1. NbIr2Co (Ama2): SevenNet-0 (machine-learned potential) cell volume V 229.4 Å³, number of formula units Z 4, volume per atom 14.33 Å³
2. monoclinic Sr₃Ba₃P₃ICl₂ (Cm, monoclinic): HSE12 cell volume V (24 atoms) 830.5 Å³, volume per atom 34.60 Å³
3. monoclinic Ba₄GeBr₄ (C2/m, monoclinic): r2SCAN meta-GGA cell volume V 793.0 Å³, number of atoms in the cell 18, volume per atom 44.06 Å³
4. LaYTaNbO8 (P2): GGA-PBEsol cell volume V (12 atoms) 153.6 Å³, volume per atom 12.80 Å³
5. BaSrNi2Si2 (P4mm): MACE-MPA-0 (machine-learned potential) cell volume V 150.8 Å³, number of formula units Z 1, volume per atom 25.13 Å³
6. monoclinic Nb₃TaAs₂Sb₂ (Cm, monoclinic): GGA-PBEsol cell volume V (16 atoms) 302.0 Å³
7. orthorhombic Li₃SiC₂ (Imm2, orthorhombic): PET-MAD-S 1.6 (machine-learned potential) cell volume V 362.3 Å³, number of formula units Z 4, volume per atom 15.10 Å³
8. rhombohedral RhCaF₆ (R3̄m, rhombohedral): SevenNet-0 (machine-learned potential) cell volume V (hexagonal axes, Z = 3) 304.7 Å³, volume per atom 12.70 Å³
9. Cu4Al3 (R3): EAM (force field) cell volume V (hexagonal axes) 298.8 Å³, number of formula units Z 3
10. tetragonal Ru₂ScGeP (I4mm, tetragonal): DFT-LDA cell volume V 151.8 Å³, number of formula units Z 2, volume per atom 15.18 Å³
11. Na2Mn3F12 (R3): r2SCAN+U cell volume V (hexagonal axes) 676.3 Å³, number of atoms in the cell 51, volume per atom 13.26 Å³
12. ReSi (P213): revPBE+D3 cell volume V 105.9 Å³, number of atoms in the cell 8, volume per atom 13.24 Å³